{"formula": "MnCo₂PdNi₄", "sg": "P4̄m2, No. 115", "xc": "PBEsol", "unit cell volume [Å³]": 89.45, "number of atoms in the cell": 8}